DFT results

* Sr2Ga3Ge (Fmmm, orthorhombic): r2SCAN meta-GGA ΔE_hull 0.0 meV/atom, E_coh 3.31 eV per atom, D(EF) 0.22 per eV per atom, bare electronic specific heat coefficient γ 3.12 mJ/(mol K²), density 5.02 g/cc
* BaZn3 (Cmcm, orthorhombic): r2SCAN meta-GGA ΔE_hull 18 meV/atom, E_coh 1.84 eV per atom, D(EF) 0.51 per eV per atom, bare electronic specific heat coefficient γ 4.84 mJ/(mol K²), density 5.81 g/cc
* Ni2HfSi (P6_3/mmc, hexagonal): r2SCAN meta-GGA ΔE_hull 44 meV/atom, E_coh 5.85 eV per atom, D(EF) 0.66 per eV per atom, bare electronic specific heat coefficient γ 6.28 mJ/(mol K²), density 9.99 g/cc, E_form (SOC) -0.764 eV per atom
* RhPd4Pt3 (Pmm2, orthorhombic): r2SCAN meta-GGA ΔE_hull 20 meV/atom, E_coh 4.87 eV per atom, D(EF) 1.29 per eV per atom, bare electronic specific heat coefficient γ 24.40 mJ/(mol K²), density 15.45 g/cc, E_form (SOC) -0.016 eV per atom
* Mn11Si5 (Pm-3m, cubic): r2SCAN meta-GGA ΔE_hull 129 meV/atom, E_coh 3.88 eV per atom, D(EF) 0.54 per eV per atom, bare electronic specific heat coefficient γ 20.2 mJ/(mol K²), density 6.96 g/cc
* La4Ag3Sb8 (I-42m): r²SCAN+rVV10 ΔE_hull 41 meV/atom, E_coh 4.11 eV per atom, D(EF) 0.38 per eV per atom, bare electronic specific heat coefficient γ 13.3 mJ/(mol K²), density 7.41 g/cc, E_form (SOC) -0.861 eV per atom
* Ca2MgGaN (P4/mmm, tetragonal): r2SCAN meta-GGA ΔE_hull 101 meV/atom, E_coh 3.34 eV per atom, D(EF) 0.56 per eV per atom, bare electronic specific heat coefficient γ 6.55 mJ/(mol K²), density 3.08 g/cc
* TiNbAu4 (P4/mmm, tetragonal): r2SCAN meta-GGA ΔE_hull 68 meV/atom, E_coh 4.39 eV per atom, D(EF) 0.68 per eV per atom, bare electronic specific heat coefficient γ 9.66 mJ/(mol K²), density 14.83 g/cc, E_form (SOC) -0.285 eV per atom
* Y3PdTe2 (C2/m): r²SCAN+rVV10 ΔE_hull 44 meV/atom, E_coh 5.06 eV per atom, D(EF) 0.56 per eV per atom, bare electronic specific heat coefficient γ 7.86 mJ/(mol K²), density 6.28 g/cc, E_form (SOC) -1.304 eV per atom
* ordered TiPdCuIn0.5Al0.5 (P-4m2, tetragonal): r2SCAN meta-GGA ΔE_hull 2 meV/atom, E_coh 4.41 eV per atom, D(EF) 0.49 per eV per atom, bare electronic specific heat coefficient γ 4.64 mJ/(mol K²), density 8.01 g/cc
* CaPd2Bi (Pmmn, orthorhombic): r2SCAN meta-GGA ΔE_hull 20 meV/atom, E_coh 3.78 eV per atom, D(EF) 0.47 per eV per atom, bare electronic specific heat coefficient γ 4.40 mJ/(mol K²), density 8.86 g/cc, E_form (SOC) -0.599 eV per atom
* YbZn13 (Fm-3c): r2SCAN meta-GGA ΔE_hull 0.0 meV/atom, E_coh 1.70 eV per atom, D(EF) 0.17 per eV per atom, bare electronic specific heat coefficient γ 5.6 mJ/(mol K²), density 7.88 g/cc, E_form (SOC) -0.186 eV per atom